First-principles data

With r²SCAN+rVV10, we obtain for Ba3SnSi3Se (No. 62) a magnetic moment of 0.00 μB per formula unit.
Calculations on NbVBr6 (I4/mmm) with BLYP yield a magnetic moment of 0.00 μB per formula unit.
Calculations on P3N4H2Br7 (No. 8) with r²SCAN+D4 yield a magnetic moment of 0.00 μB per formula unit.
With r2SCAN meta-GGA, we obtain for CrWSb2 (No. 164) (remark: another spin order may be lower) a magnetic moment of 4.36 μB per formula unit.
Calculations on Ba2BiRhO6 (No. 225) with r2SCAN meta-GGA yield a magnetic moment of 1.92 μB per formula unit.
Calculations on Heusler Ru2TiGa (No. 225) with r2SCAN meta-GGA yield a magnetic moment of 0.00 μB per formula unit.
Calculations on SrNiHf2O6 (P212121) with r²SCAN+U (remark: the magnetic order is undecided) yield a magnetic moment of 2.0 μB per formula unit.
With r2SCAN meta-GGA, we obtain for Mg3Pd13Sb2 (No. 139) a magnetic moment of 0.00 μB per formula unit.
With r²SCAN+U, we obtain for Mn2O3(OH) (No. 7) a magnetic moment of 7.0 μB per formula unit.
Calculations on C8H5NiS5 (No. 4) with r²SCAN+D3(BJ) (remark: other calculations of this phase find no net moment) yield a magnetic moment of 1.00 μB per formula unit.
Calculations on Ti3Co3RuAl (No. 20) with BEEF-vdW (remark: another spin order may be lower) yield a magnetic moment of 1.94 μB per formula unit.
With r2SCAN meta-GGA, we obtain for Ta3Co5 (No. 63) a magnetic moment of 0.00 μB per formula unit.
Calculations on C14H20MnN2S10 (P-1) with rVV10 (remark: another spin order may be lower) yield a magnetic moment of 5.00 μB per formula unit.
Calculations on FeBr2F (No. 15) with r²SCAN+U+rVV10 yield a magnetic moment of 0.00 μB per formula unit.
Calculations on beta-MnS (F-43m) with r²SCAN+D4 (remark: in its own antiferromagnetic order) yield a magnetic moment of 0.00 μB per formula unit.
Calculations on Mo4CuAs4 (No. 87) with r2SCAN meta-GGA yield a magnetic moment of 0.00 μB per formula unit.
With r2SCAN meta-GGA, we obtain for Mn4AlSn2Sb2 (P2/m) a magnetic moment of 0.00 μB per formula unit.
With PBE+D3, we obtain for cubic TlMnCl3 (remark: D3 may have made this false; in its own antiferromagnetic order) a magnetic moment of 0.00 μB per formula unit.
With r2SCAN meta-GGA, we obtain for MnRhSb (F-43m) a magnetic moment of 3.67 μB per formula unit.
With r2SCAN meta-GGA, we obtain for NdMgNiSb2 (Pmm2) (remark: 4f moments left out) a magnetic moment of 0.00 μB per formula unit.
With r2SCAN meta-GGA, we obtain for VFe2B4 (No. 71) a magnetic moment of 0.00 μB per formula unit.
With WC, we obtain for Fe3GaB (No. 221) (remark: another spin order may be lower) a magnetic moment of 4.07 μB per formula unit.
Calculations on VCo (Cmmm) with DFT (PBEsol) yield a magnetic moment of 0.26 μB per formula unit.
Calculations on PrMn2Sb3O12 (No. 3) with r2SCAN meta-GGA (remark: 4f moments left out) yield a magnetic moment of 0.00 μB per formula unit.
Calculations on VSbO4 (I41md) with r2SCAN meta-GGA yield a magnetic moment of 2.00 μB per formula unit.
With r2SCAN meta-GGA, we obtain for NdInVN3 (Pca21) (remark: 4f moments left out) a magnetic moment of 0.00 μB per formula unit.
Calculations on LiMgVF7 (No. 74) with r²SCAN+U (remark: the magnetic order is undecided) yield a magnetic moment of 1.0 μB per formula unit.
With r2SCAN meta-GGA, we obtain for Li7Be4Si3B (No. 215) a magnetic moment of 0.00 μB per formula unit.
Calculations on Hf2NiGa3 (Cm) with r2SCAN meta-GGA yield a magnetic moment of 0.00 μB per formula unit.
With rev-vdW-DF2, we obtain for KAsSeS (No. 1) a magnetic moment of 0.00 μB per formula unit.
With r²SCANh, we obtain for RbLu7Ga6Si2O24 (C2) a magnetic moment of 0.00 μB per formula unit.
Calculations on α-NbO2 (I41/a) with r²SCANh yield a magnetic moment of 0.00 μB per formula unit.